First-principles data

When the (101̄0) surface of ordered Hg₀.₂Cd₀.₈Se [P3m1] is calculated with r2SCAN+rVV10, the surface energy γ is 0.4 J/m².

When V2Zn [P21/m] is calculated with r2SCAN with spin–orbit coupling, the spin-only saturation magnetization μ₀M_s is 0.35 T.